Ba2ScAg3Bi4 in P-4m2, No. 115 by r2SCAN+rVV10 => d_NN(Ag–Bi) 2.83 angstrom, d_NN(Sc–Bi) 2.97 angstrom, d_NN(Ba–Ag) 3.72 angstrom
NiIr2F9 in P321, No. 150 by r2SCAN+U => d_NN(Ir–F) 1.94 angstrom, d_NN(Ni–F) 2.03 angstrom
La5CoSb2 in Pbam by r2SCAN+rVV10 => d_NN(La–Co) 2.49 angstrom, d_NN(La–Sb) 3.33 angstrom
KCe2Cl4F3 in Cmmm, No. 65 by r2SCAN+U => d_NN(Ce–F) 2.28 angstrom, d_NN(Ce–Cl) 2.86 angstrom, d_NN(K–Cl) 3.30 angstrom
Li2NbI6 in R-3 by r2SCAN+rVV10 => d_NN(Nb–I) 2.81 angstrom, d_NN(Li–I) 2.94 angstrom
Ge3Sb2O9 in P6_3/m, No. 176 by r2SCAN+rVV10 => d_NN(Ge–O) 1.73 angstrom, d_NN(Sb–O) 2.00 angstrom
MoFeSn in F-43m by r2SCAN => d_NN(Fe–Sn) 2.53 angstrom, d_NN(Mo–Fe) 2.53 angstrom
LaFe2PaO8 in I-4m2, No. 119 by r2SCAN+U => d_NN(Fe–O) 1.70 angstrom, d_NN(Pa–O) 2.19 angstrom, d_NN(La–O) 2.42 angstrom
Rb2Zn(CO3)2 in C2/m, No. 12 by r2SCAN => d_NN(C–O) 1.25 angstrom, d_NN(Zn–O) 1.99 angstrom, d_NN(Rb–O) 2.87 angstrom
Cs2PaBr5F in I4mm, No. 107 by r2SCAN+rVV10 => d_NN(Pa–F) 2.08 angstrom, d_NN(Pa–Br) 2.79 angstrom, d_NN(Cs–Br) 3.83 angstrom
Ti2GaAl5 in Pbam, No. 55 by r2SCAN => distance between nearest aluminum atoms 2.78 angstrom, d_NN(Ti–Al) 2.78 angstrom, d_NN(Ga–Al) 2.79 angstrom
Cs4CaZn3F12 in R-3m, No. 166 by r2SCAN => d_NN(Zn–F) 2.01 angstrom, d_NN(Ca–F) 2.27 angstrom, d_NN(Cs–F) 3.04 angstrom
AtCl3 in Cmc2_1, No. 36 by r2SCAN+rVV10 => d_NN(At–Cl) 2.46 angstrom
CsCdInBr6 in P312, No. 149 by r2SCAN+rVV10 => d_NN(In–Br) 2.69 angstrom, d_NN(Cd–Br) 2.77 angstrom, d_NN(Cs–Br) 3.56 angstrom
Mn(NH2)2F2 in C2/m, No. 12 by r2SCAN+rVV10 => d_NN(N–H) 1.02 angstrom, d_NN(Mn–F) 1.80 angstrom
Ba2YTe3 in C2/m, No. 12 by r2SCAN+rVV10 => d_NN(Y–Te) 3.15 angstrom, d_NN(Ba–Te) 3.35 angstrom
La2Pd6BSb in R-3m by r2SCAN => d_NN(Pd–B) 2.07 angstrom, d_NN(Pd–Sb) 2.71 angstrom, d_NN(La–Pd) 3.03 angstrom
SrReO4F in C2/m, No. 12 by r2SCAN => d_NN(Re–O) 1.72 angstrom, d_NN(Sr–F) 2.31 angstrom
CrF5 (chromium pentafluoride) in Pnma, No. 62 by r2SCAN+U+rVV10 => d_NN(Cr–F) 1.70 angstrom
LaYbSe3 in Cmcm by r2SCAN+rVV10 => d_NN(Yb–Se) 2.73 angstrom, d_NN(La–Se) 2.97 angstrom
Sc5TaCo6 in Immm by r2SCAN => d_NN(Ta–Co) 2.61 angstrom, d_NN(Sc–Co) 2.67 angstrom
CaRhIrGe2 in I-4m2, No. 119 by r2SCAN => d_NN(Ir–Ge) 2.44 angstrom, d_NN(Rh–Ge) 2.44 angstrom, d_NN(Ca–Ge) 3.21 angstrom
C18H14BrN3O2S in P-1, No. 2 by r2SCAN+rVV10 => d_NN(C–Br) 1.91 angstrom
Y4RuAl in C2/c, No. 15 by r2SCAN => d_NN(Y–Ru) 2.77 angstrom, d_NN(Y–Al) 3.13 angstrom